DFT results

| Crystal | Symmetry | Method | Result |
|---|---|---|---|
| VRh2 | Pnma | DFT-r2SCAN | mean net atomic charge of V from Bader analysis 1.28 e; mean net atomic charge of Rh from Bader analysis -0.64 e |
| BaMgPdSn₂ | No. 129 | DFT-r2SCAN | mean net atomic charge of Ba from Bader analysis 1.25 e; mean net atomic charge of Mg from Bader analysis 1.40 e; mean net atomic charge of Pd from Bader analysis -0.88 e; mean net atomic charge of Sn from Bader analysis -0.88 e |
| CsRbRuO4 | P21/m | DFT-r2SCAN | mean net atomic charge of Cs from Bader analysis 0.90 e; mean net atomic charge of Rb from Bader analysis 0.87 e; mean net atomic charge of Ru from Bader analysis 2.04 e; mean net atomic charge of O from Bader analysis -0.95 e |
| C₁₂H₂₃Al₂NO | No. 2 | r2SCAN+rVV10 | mean net atomic charge of N from Bader analysis -1.63 e; mean net atomic charge of H from Bader analysis 0.03 e; mean net atomic charge of Al from Bader analysis 2.40 e; mean net atomic charge of C from Bader analysis -0.22 e; mean net atomic charge of O from Bader analysis -1.26 e |
| LaZn₂Al | No. 38 | DFT-r2SCAN | mean net atomic charge of La from Bader analysis 1.28 e; mean net atomic charge of Zn from Bader analysis -0.60 e; mean net atomic charge of Al from Bader analysis -0.07 e |
| Rh₄SbAs₃ | No. 6 | DFT-r2SCAN | mean net atomic charge of Rh from Bader analysis -0.19 e; mean net atomic charge of Sb from Bader analysis 0.56 e; mean net atomic charge of As from Bader analysis 0.07 e |
| C₁₆H₁₂O₉ | No. 2 | r2SCAN+rVV10 | mean net atomic charge of C from Bader analysis 0.42 e; mean net atomic charge of H from Bader analysis 0.37 e; mean net atomic charge of O from Bader analysis -1.24 e |
| KYCuBr₅ | No. 15 | r2SCAN+rVV10 | mean net atomic charge of K from Bader analysis 0.86 e; mean net atomic charge of Y from Bader analysis 2.08 e; mean net atomic charge of Cu from Bader analysis 0.56 e; mean net atomic charge of Br from Bader analysis -0.70 e |
| YMn₂Al₁₀ | No. 63 | DFT-r2SCAN | mean net atomic charge of Y from Bader analysis 1.57 e; mean net atomic charge of Mn from Bader analysis -2.06 e; mean net atomic charge of Al from Bader analysis 0.26 e |
| BaMgSb2 | I4/mmm | r2SCAN+rVV10 | mean net atomic charge of Ba from Bader analysis 1.30 e; mean net atomic charge of Mg from Bader analysis 1.54 e; mean net atomic charge of Sb from Bader analysis -1.42 e |
| TiAuZn | P-62m | DFT-r2SCAN | mean net atomic charge of Ti from Bader analysis 1.40 e; mean net atomic charge of Au from Bader analysis -1.44 e; mean net atomic charge of Zn from Bader analysis 0.04 e |
| aragonite-type europium(II) carbonate | - | DFT-r2SCAN | mean net atomic charge of Eu from Bader analysis 1.68 e; mean net atomic charge of C from Bader analysis 2.32 e; mean net atomic charge of O from Bader analysis -1.33 e |
| CaSc₃Pt₈ | No. 160 | DFT-r2SCAN | mean net atomic charge of Ca from Bader analysis 1.39 e; mean net atomic charge of Sc from Bader analysis 1.68 e; mean net atomic charge of Pt from Bader analysis -0.80 e |